DFT results

At the Slack's formula on r²SCAN's elastic constants level, Mg2ZnTe3 (Cc) shows a κ_L (Slack, 300 K) of 1.2 W/m·K.